With DFT (r2SCAN), we obtain for LaNi3In2 [P-62m] a cell volume V (18 atoms) of 324.7 Å³ and a volume per atom of 18.04 Å³.